Calculated properties

C8H3Cl2CuNO4 (space group #14) by r²SCAN+rVV10 -> convex hull distance ΔE_hull 354 meV atom⁻¹, cohesion energy 5.16 eV per atom, mass density 2.13 g/cm3
RbHgSiTe3 (space group #12) by r²SCAN+rVV10 -> convex hull distance ΔE_hull 33 meV atom⁻¹, cohesion energy 2.77 eV per atom, mass density 5.49 g/cm3, E_form (SOC) -0.449 eV per atom